Calculated properties

tetragonal GaV2O4 (#141) | r2SCAN+U | spin polarisation of a current along its best direction: 76 % | largest altermagnetic splitting: 0.87 eV | mean altermagnetic splitting: 0.096 eV
orthorhombic Ba2Ti5O9 (#25) | r2SCAN+U (remark: not an altermagnet) | spin polarisation of a current along its best direction: 0.00 % | largest altermagnetic splitting: 0.00 eV | mean altermagnetic splitting: 0.000 eV
tetragonal Nd2Cu4PdO8 (#123) | r2SCAN | spin polarisation of a current along its best direction: 1 % | largest altermagnetic splitting: 0.78 eV | mean altermagnetic splitting: 0.064 eV | lead of the best altermagnetic order over the best other: 28.7 meV per magnetic atom
monoclinic Bi4V2O11 (#14) | r2SCAN+U (remark: not an altermagnet) | spin polarisation of a current along its best direction: 0.00 % | largest altermagnetic splitting: 0.00 eV | mean altermagnetic splitting: 0.000 eV